{"compound": "ErAs(100) grown on ScN(100)", "method": "r²SCAN+rVV10", "shortest distance across the interface [Å]": 2.36, "interface dipole Δ [eV]": 0.622}
{"compound": "Au2NbV2", "space_group": "I4/mmm, No. 139", "method": "DFT-r2SCAN", "V/N [Å^3/atom]": 16}
{"compound": "AsHf2Te2", "space_group": "R-3m, No. 166", "method": "r²SCAN+rVV10", "reflectivity at 450 nm [%]": 35, "reflectivity at 550 nm [%]": 38, "reflectivity at 633 nm [%]": 35, "reflectivity at 650 nm [%]": 35}
{"compound": "AgGeInSe4", "space_group": "I-4, No. 82", "method": "r²SCAN+rVV10", "remark": "without LO-TO splitting", "highest Γ-point phonon frequency [1/cm]": 279}
{"compound": "VTiSe3Te", "space_group": "Cm", "method": "OFR2", "calculated bandgap [eV]": 0.0}
{"compound": "NaAuO2", "space_group": "Cmcm", "system": "at 300 K", "method": "DFT-r2SCAN", "heat-carrier mean free path (median) [nm]": 11, "median velocity of the phonons responsible for heat conduction [km s⁻¹]": 3.5, "median heat-carrier lifetime [ps]": 2.8}
{"compound": "CrO6PtSn", "space_group": "P42nm, No. 102", "method": "r²SCAN shifted to the HSE06 gap", "refractive index perpendicular to the c axis at 589 nm": 0.69, "refractive index at 589 nm for light polarized along c": 1.65}
{"compound": "CGe7", "space_group": "Pm, No. 6", "method": "DFT-r2SCAN", "remark": "without LO-TO splitting", "highest Γ-point phonon frequency [1/cm]": 604}
{"compound": "Fm-3m Pt(111) on Pmmn Cu3Al(100)", "method": "r²SCAN+rVV10", "separation work [J/m^2]": 4.36, "shortest distance across the interface [Å]": 2.40, "contact potential difference Φ(film) − Φ(substrate) [eV]": 0.830}
{"compound": "Al2Pd3PtY2", "space_group": "P3m1, No. 156", "method": "DFT-r2SCAN", "dip position in the reflection spectrum [nm]": 490, "R_min at the reflectivity dip [%]": 33}
{"compound": "CuK4NaO2S", "space_group": "P4/mmm, No. 123", "method": "r²SCAN+rVV10", "V_zz at the K nucleus [×10²¹ V/m²]": -5.35, "asymmetry parameter of the electric field gradient at K": 0.31, "magnitude of the K quadrupole coupling constant [MHz]": 7.81, "max. NQR freq. (K) [MHz]": 3.97, "V_zz at the Na nucleus [×10²¹ V/m²]": -4.32, "asymmetry parameter of the electric field gradient at Na": 0.00}
{"compound": "calcite-type InBO3", "space_group": "R-3c", "system": "Sn on In's site, in the growth that favours it most", "method": "r²SCAN with HSE06 band edges", "remark": "further charges may be stable", "E_form at the VBM (q = +1) [eV]": -3.07, "E_form at the VBM (q = -1) [eV]": 5.45}
{"compound": "BaSi7N10", "space_group": "Pc", "method": "DFT-r2SCAN", "V/N [Å^3/atom]": 12}
{"compound": "Co2FeAl(110) grown on SrTiO3(110)", "method": "r²SCAN+rVV10", "shortest distance across the interface [Å]": 1.89, "interface dipole Δ [eV]": 0.84}
{"compound": "C8H10BrNO", "space_group": "P-1, No. 2", "method": "r²SCAN+rVV10", "magnitude of the N quadrupole coupling constant [MHz]": 1.19, "max. NQR freq. (N) [MHz]": 0.920, "V_zz at the Br nucleus [×10²¹ V/m²]": -4.57, "asymmetry parameter of the electric field gradient at Br": 0.63, "magnitude of the Br quadrupole coupling constant [MHz]": 34.1, "max. NQR freq. (Br) [MHz]": 18.1}
{"compound": "HgKSeTl", "space_group": "F-43m, No. 216", "method": "DFT-HSE06", "calculated lowest direct bandgap [eV]": 1.71, "bandgap calculated with spin–orbit coupling (SOC) [eV]": 1.22, "calculated lowest direct energy gap with spin–orbit effects [eV]": 1.22}
{"compound": "BaGaLiPd", "space_group": "R3m, No. 160", "method": "DFT-r2SCAN", "ΔH_f [eV per atom]": -0.5}
{"compound": "Hg3MoSe2F6", "space_group": "P-1", "method": "r²SCAN+U shifted to the HSE06 gap", "calculated offset of the absorption onset above the band gap [eV]": 0.99, "E_onset (direct absorption, α = 10/μm) [eV]": 3.80, "α at 589 nm (direct transitions only) [per μm]": 0.15, "limiting efficiency of a 0.5-micrometre-thick solar cell based on the direct absorption spectrum [%]": 8.0}
{"compound": "Au3Mg4Pd2", "space_group": "C2/m, No. 12", "method": "DFT-r2SCAN", "V/N [Å^3/atom]": 17}
{"compound": "Sm/BeTe(110) interface", "method": "r²SCAN with HSE06 band edges", "remark": "this method failed a lab check: a barrier's change between two contacts on one III–V crystal; this method failed a lab check: a barrier's change between two nitrides or other such compounds on Si or Ge; 4f levels left out", "n-type SBH [eV]": 1.23, "p-type SBH [eV]": 1.18}
{"compound": "O24S2Se4Sn3", "space_group": "P-1, No. 2", "system": "(001) slab", "method": "r²SCAN+rVV10", "surface ionisation energy I at the semilocal level [eV]": 9.60, "surface electron affinity χ from a semilocal functional [eV]": 6.53}
{"compound": "ε-tantalum mononitride", "space_group": "P-62m, No. 189", "system": "zinc incorporated on the tantalum sublattice (6-fold site), 1-in-18 replacement", "method": "DFT-PBEsol", "ΔE_sub [eV]": 4.0}
{"compound": "In2SSe2", "space_group": "C2/m, No. 12", "system": "temperature: 300 K", "method": "r²SCAN+rVV10", "frequency below which phonons contribute 50% of κ_L [1/cm]": 32, "frequency below which phonons contribute 90% of κ_L [1/cm]": 74}
{"compound": "BiGaTe3", "space_group": "R3m", "method": "DFT-PBEsol", "V/N [Å^3/atom]": 29}